First-principles data

[r²SCANh] PdHg₇Ag₁₆Ge₈S₃₂ (space group P1): unit cell volume (Z = 1) = 1465 Å³